DFT results

| formula | symmetry | case | functional | remark | result |
|---|---|---|---|---|---|
| Cs₅F₂O₄Tc | No. 38 | - | r2SCAN+rVV10 shifted to the HSE06 gap | - | theoretical optical absorption onset relative to E_g 0.44 eV; E_onset (direct absorption, α = 10/μm) 5.92 eV; direct contribution to the absorption coefficient at 589 nm 0.00 per μm; ideal solar cell efficiency for a 0.5 μm thick absorber with direct absorption only 6.4 % |
| Na2B12H12 | P21/c | - | DFT-r2SCAN | - | V_zz(Na) 0.57 ×10²¹ V/m²; asymmetry parameter of the electric field gradient at Na 0.19; magnitude of e²qQ/h at the Na site 1.43 MHz; highest-frequency Na NQR line 0.722 MHz |
| Co₉GdSi₄ | No. 140 | - | DFT-r2SCAN | - | formation energy from the elements -0.4 eV/atom |
| Al₂Cu₂SeTe₃ | No. 5 | Al vacancy (VAl), optimal growth conditions for forming the defect | r2SCAN+rVV10 with HSE06 band edges | further charges may be stable | formation energy at the VBM for charge state -2 3.40 eV; formation energy at the VBM for charge state -3 4.30 eV |
| GeSeTe | No. 1 | absolute temperature 300 K | r2SCAN+rVV10 | - | wavenumber below which vibrational modes carry 50% of the heat current 38 1/cm; wavenumber below which vibrational modes carry 90% of the heat current 83 1/cm |
| PdY | No. 63 | uniaxial [010] strain of +1.2% | DFT-PBEsol | - | lowest optical phonon frequency at Γ (imaginary shown as negative) 93.12 1/cm |
| FeKSe₃Zr | No. 11 | - | r2SCAN+rVV10 | - | occupied Se 4p band centre relative to the VBM -3.32 eV |
| Co4LiGaGe2 | P4/mmm | 1 + 1 superlattice | DFT-HSE06 | - | theoretical bandgap energy 0.0 eV |
| CdGa₄O₇ | No. 15 | neutral O interstitial (Oᵢ), pure-element reservoirs, 24-atom supercell | SevenNet-l3i5+D3(BJ) (machine-learned potential) | - | E_f 1.5 eV |
| IrMgY | No. 62 | - | DFT-r2SCAN | - | formation energy from the elements -0.7 eV/atom |
| CaPdZn | No. 74 | - | DFT-PBEsol | - | lowest optical phonon frequency at Γ (imaginary shown as negative) 99.25 1/cm; λ 0.392; electronic mean free path at room temperature 7.636 nm |
| ScNbO₄(11-1)/YTaO₄(11-1) interface | - | - | r2SCAN+rVV10 | - | work of separation (WoS) 2.36 J/m^2; minimum atom–atom distance between film and substrate 1.97 Å; dipole potential step across the interface 0.25 eV |
| PdV | No. 123 | - | DFT-r2SCAN | - | total magnetic moment per atom 0.0 μ_B/atom |
| Mg₂Sn₃ | No. 74 | - | DFT-r2SCAN | - | DOS at E_F 0.39 per eV per atom |
| epsilon-CFe₃ | - | -2.25% (0001) biaxial strain | DFT (LDA) | - | electronic DOS in a window of about ±0.2 eV centered on the Fermi energy 0.847 states/eV per atom; spin polarization P close to the Fermi level -32.08 %; maximum site-projected spin moment 1.730 Bohr magnetons |
| BeTe₄Zn₃ | No. 121 | absolute temperature 600 K | r2SCAN+rVV10 | - | force from third-order IFCs as % of that from second-order IFCs at classical thermal displacements 29; percent 4-phonon contribution to τ⁻¹ of heat-carrying phonons 24; wave-like tunneling share of κ_L in percent 2 |
| CdSeO₄·H₂O | No. 14 | - | DFT-r2SCAN | - | bulk modulus K 36 GPa |
| Al₆Fe₅Mn | No. 65 | - | DFT-r2SCAN | - | bulk modulus K 133 GPa |
| Cl₄Fr | No. 14 | - | r2SCAN+rVV10 | - | V_zz(Fr) 6.99 ×10²¹ V/m²; asymmetry parameter of the electric field gradient at Fr 0.64 |
| B₂NiO₆Pb | No. 148 | - | r2SCAN+U | - | maximum on-site magnetic moment 1.73 Bohr magnetons; μ_0M_s 0.00 T; lowest energy among non-FM spin configurations, referenced to FM -1 meV per magnetic atom |
| BiSbSe₅Sn₂ | No. 8 | - | PET-MAD-S 1.6 (machine-learned potential) | - | lowest optical phonon frequency at Γ (imaginary shown as negative) -72.53 1/cm |
| F₉Mg₂Rb₃Sn | No. 164 | - | DFT-r2SCAN | - | energy above the ground-state hull 59 meV per atom; E_coh per atom 4.33 eV/atom; ρ_calc 4.27 g/cm3; formation enthalpy with spin-orbit coupling -3.201 eV/atom |
| ordered Hf₀.₅Zr₀.₅O₂ | No. 19 | - | a fit to the RPA's screening (on r2SCAN's bands) | - | inverse screening length μ 1.49 Å⁻¹ |
| AlLaMgPd₂ | No. 129 | - | DFT-r2SCAN | - | mean La Bader volume 23.2 Å^3; mean Mg Bader volume 7.9 Å^3; mean Pd Bader volume 31.6 Å^3; mean Al Bader volume 9.5 Å^3 |